DFT results

We ran r2SCAN on AgInGeSe4 [I-4] and found that its Eg (r2SCAN, no SOC) is 1.38 eV. In experiments on AgInGeSe4 (tetragonal), the band gap is 1.58 eV.
When Ba6Au2HI3 [C2/m] is calculated with r2SCAN+rVV10, the calculated Eg is 0.0 eV.